Calculated properties

Gd2FeCo2 [#71] was studied in r2SCAN, where its plasma energy equals 3.58 eV, its Fermi-surface rms average of vF equals 3.64 ×10⁵ m/s, its ρ·λ equals 15.9 ×10⁻¹⁶ Ω m², its lowest free-carrier plasma energy equals 2.88 eV, its plasma frequency along the direction where it is highest equals 3.90 eV and its ρ × λ (best axis) equals 13.4 ×10⁻¹⁶ Ω m². Within r2SCAN, Sr2NiPd3Sn4 [#115] is found to have a plasma energy of 4.81 eV, a Fermi-surface rms average of vF of 6.53 ×10⁵ m/s, a ρ·λ of 14.2 ×10⁻¹⁶ Ω m², a lowest free-carrier plasma energy of 3.18 eV, a plasma frequency along the direction where it is highest of 5.45 eV and a ρ × λ (best axis) of 10.9 ×10⁻¹⁶ Ω m².